Calculations on Cd4BeS5 (No. 82) with G0W0 from r2SCAN yield a calculated target G0W0 bandgap for the scissors-shifted spectrum of 2.96 eV and a calculated electronic energy gap Eg in the G0W0 approximation of 2.96 eV.